Calculations on CaRuO5 (P1) with r²SCAN yield a unit cell volume of 624.1 Å³ and a number of atoms in the cell of 42.

With r²SCAN-L, we obtain for Zr₃Ru₂Pt intermetallic (P4/mmm, no. 123) a volume of the conventional unit cell (6 atoms) of 107.8 Å³.